Compound	Space group	Theory	Result
ZnBe3STeSe2	Cm, no. 8	r2SCAN+D4	conventional cell volume (Z = 2) 302.3 Å³
B2 FeCo	Pm-3m, no. 221	LDA	conventional cell volume (Z = 1) 21.13 Å³; volume per atom 10.57 Å³
cubic LaAlO3	Pm-3m	r²SCAN	conventional cell volume (Z = 1) 54.17 Å³
Ag4RhSc5	P4/mmm, no. 123	MACE-MPA-0 (machine-learned potential)	conventional cell volume (10 atoms) 196.4 Å³; volume per atom 19.64 Å³